Compound; Symmetry; Functional; Real part of the dielectric function at 633 nm; ε2 at 633 nm
B2 BiU; -; r2SCAN+rVV10; 11; 21
Al5CuHf; P4/mmm, tetragonal; r2SCAN meta-GGA; -3.1; 22
Ti2AgGa3; Imm2; r2SCAN meta-GGA; 5.2; 17
Sc2Ag3GeSe6; C2/m, monoclinic; r2SCAN meta-GGA; 11; 6.1
ZrMnGa2; P4/mmm; r2SCAN meta-GGA; 3.0; 19
La4Bi2O; I4/mmm; r2SCAN+rVV10; 4.9; 9.7
UCrS3; Pnma, orthorhombic; r2SCAN meta-GGA; 7.0; 4.4
Zn12Ni5Ca2; R-3m, rhombohedral; r2SCAN meta-GGA; -8.4; 17